Compound & Symmetry & Method & Remark & Result \\
\hline
EuMg$_{5}$Bi$_{2}$Sb$_{2}$ & P$\bar{3}$m1 & r²SCAN & - & largest atomic moment 6.92 μB; magnetisation 0.28 T; size of the spin polarisation at Fermi level 94 %; lead of parallel spins over the best other order 0.0 meV per magnetic atom \\
CrTaO$_{4}$ (chromium tantalate) & Cmmm & r²SCAN+U+rVV10 & - & largest atomic moment 2.44 μB; magnetisation 0.00 T; lead of parallel spins over the best other order -6 meV per magnetic atom \\
ZrMnFe & Imma & r²SCAN & - & largest atomic moment 2.85 μB; magnetisation 0.92 T; size of the spin polarisation at Fermi level 20 %; lead of parallel spins over the best other order 21 meV per magnetic atom \\
K$_{3}$CoO$_{3}$I & P6$_{3}$/m & r²SCAN+U+rVV10 & the magnetic order is undecided & largest atomic moment 0.99 μB; magnetisation 0.06 T; lead of parallel spins over the best other order 0.0 meV per magnetic atom \\